## orthorhombic Tl2TiO3 (Pnma, orthorhombic)
r2SCAN shifted to the HSE06 gap results
onset of direct absorption at 1 per μm: 3.43 eV
calculated onset above band gap: 0.61 eV
onset of direct absorption at 10 per μm: 3.88 eV
direct absorption at 589 nm: 0.00 per μm
efficiency of an ideal solar cell 0.5 μm thick by direct absorption: 1.6 %

## Nd4GaSbS9 (Aea2)
r²SCAN results
field gradient Vzz (Ga): -2.05 ×10²¹ V/m²
field gradient's asymmetry (Ga): 0.82
quadrupole coupling size (Ga): 8.47 MHz
highest NQR line (Ga): 4.68 MHz
field gradient Vzz (Sb): -26.1 ×10²¹ V/m²
field gradient's asymmetry (Sb): 0.68